First-principles data

We ran r2SCAN+U on cesium nickel palladium fluoride (CsNiPdF5) in Imma, no. 74 and found that its K/μ is 2.97, its longitudinal wave speed c_L is 3.74 km/s, its S-wave velocity V_S is 1.81 km/s, its average sound velocity is 2.03 km/s, its Debye temp. is 239 K and its lower limit of lattice thermal conductivity is 0.64 W/mK.

We ran r2SCAN+rVV10 on P42/mnm GeO2(100) on Fm-3m SrS(100) and found that its work of separation per unit area is 0.710 J/m², its minimum interfacial distance is 2.40 Å and its interface dipole potential step ΔV is 2.95 eV.